1. Sc3RhNi2Ge3 in Amm2: r2SCAN cell volume V (18 atoms) 283.2 Å³
2. Ta4V2N3 in C2/m, monoclinic: r2SCAN cell volume V (Z = 2) 223.6 Å³
3. Fe3Co4Ge in P4/mmm: PBEsol cell volume V 89.06 Å³, number of atoms in the cell 8, volume per atom 11.13 Å³
4. YFBr2 in Immm: SCAN+rVV10 cell volume V (Z = 2) 225.0 Å³
5. La2CuTiS6 in Fm-3m, cubic: PBEsol cell volume V 788.3 Å³, number of formula units Z 4, volume per atom 19.71 Å³
6. Mg2CdZnO4 in Amm2, orthorhombic: PET-OMAD-S+D3(BJ) (machine-learned potential) cell volume V 202.2 Å³, number of formula units Z 2
7. LaFeSnO5 in P21: r2SCAN+U+rVV10 cell volume V (32 atoms) 418.2 Å³
8. YTiN2 in C2/m: HSE06 cell volume V (8 atoms) 92.30 Å³
9. WPtS3Se in P3m1: rVV10 cell volume V (Z = 1) 119.8 Å³
10. HfZr3NbC3N2 in Imm2, orthorhombic: PET-MAD-S 1.6 (machine-learned potential) cell volume V (Z = 2) 245.7 Å³
11. MgHfCoGa in F-43m: revTPSS cell volume V (16 atoms) 247.3 Å³, volume per atom 15.45 Å³
12. GaScAl2O6 in I-42m: MACE-MPA-0 (machine-learned potential) cell volume V (Z = 2) 192.0 Å³
13. Gd3TlO in Pm-3m, cubic: r2SCAN cell volume V (5 atoms) 113.0 Å³
14. Ba2ThO4 in Pbam: r2SCAN cell volume V 270.3 Å³, number of atoms in the cell 14, volume per atom 19.31 Å³
15. BaSr4O5 in I4/m: r2SCAN cell volume V 360.2 Å³, number of formula units Z 2
16. Na3Zn2SbO6 in C2/m: r2SCAN cell volume V (Z = 2) 265.9 Å³